DFT results

Y2CoRhAl4 (space group Amm2) by r2SCAN meta-GGA => free-carrier plasma frequency 3.51 eV, √⟨v_F²⟩ 3.65 ×10⁵ m/s, bulk resistivity × electron mean free path 15.8 ×10⁻¹⁶ Ω m², minimum unscreened plasma frequency 3.07 eV, ω_p,max 4.18 eV, ρλ product along the best axis 11.8 ×10⁻¹⁶ Ω m²
RbCrUO6(OH)·H2O (space group P21/c) by r2SCAN meta-GGA => mean vibrational wavenumber of the Rb sublattice 65 1/cm, mean vibrational wavenumber of the Cr sublattice 447 1/cm, mean vibrational wavenumber of the U sublattice 138 1/cm, mean vibrational wavenumber of the O sublattice 402 1/cm, mean vibrational wavenumber of the H sublattice 1655 1/cm
TaPt6Cu (space group P4/mmm) by r2SCAN meta-GGA => colour parameter L* 84, CIE a* -3, color parameter b* -1, colour coordinate C* (CIELAB) 3
GaAl4N5 (space group Immm), -1.5% uniaxial strain along [010] by PET-OMat-S (machine-learned potential) => κ_l,avg (300 K) 22.51 W/(m·K), orientation-averaged phonon thermal conductivity at 300 K for isotopically pure material 22.63 W/(m·K)